Computed values

V6NiTe in Pm-3 by GGA-PBE -> conventional cell volume (Z = 1) 111.4 Å³, volume per atom 13.92 Å³
NbVP4 in Cm by r²SCAN -> conventional cell volume 178.8 Å³, number of formula units Z 2
tetragonal Pt2Mo3W3 in P-4m2, no. 115 by PET-OMAD-S (machine-learned potential) -> conventional cell volume 121.7 Å³, number of atoms in the cell 8, volume per atom 15.22 Å³
hexagonal ZnLi6Te4 in P6_3mc, no. 186 by r2SCAN+rVV10 -> conventional cell volume (22 atoms) 512.2 Å³, volume per atom 23.28 Å³
cubic HfZr3 in Pm-3m, no. 221 by GGA-PBEsol -> conventional cell volume 88.25 Å³, number of atoms in the cell 4
tetragonal SnGeSi14 in P-42m, no. 111 by PET-MAD-S 1.6 (machine-learned potential) -> conventional cell volume 337.8 Å³, number of formula units Z 1
As2ZrO5 in Cmc21 by SevenNet-0 (machine-learned potential) -> conventional cell volume (Z = 4) 507.6 Å³
monoclinic CuSr2F8 in C2/m, no. 12 by r²SCAN -> conventional cell volume (Z = 4) 558.4 Å³, volume per atom 12.69 Å³
rhombohedral MgK4Br6 in R-3c, no. 167 by r2SCAN+rVV10 -> conventional cell volume (hexagonal axes) 2090 Å³, number of atoms in the cell 66
Cu6In2N in Fm-3m by SOGGA -> conventional cell volume (36 atoms) 463.2 Å³, volume per atom 12.87 Å³
cubic SnPtCuAg in F-43m, no. 216 by MACE-MPA-0 (machine-learned potential) -> conventional cell volume (Z = 4) 270.4 Å³
TiO2(B) by SevenNet-l3i5 (machine-learned potential) -> conventional cell volume 293.5 Å³, number of atoms in the cell 24
rhombohedral NbAgO3 in R-3, no. 148 by MACE-MPA-0 (machine-learned potential) -> conventional cell volume (hexagonal axes, 30 atoms) 427.6 Å³
tetragonal Al4Ga3Ba in P4/mmm, no. 123 by PET-OMat-S (machine-learned potential) -> conventional cell volume (Z = 1) 172.8 Å³
cubic CSi7 in P-43m, no. 215 by GFN1-xTB (tight binding) -> conventional cell volume 151.1 Å³, number of formula units Z 1, volume per atom 18.89 Å³
orthorhombic CrS2 in Pnnm, no. 58 by GGA-PBEsol -> conventional cell volume (Z = 2) 81.95 Å³, volume per atom 13.66 Å³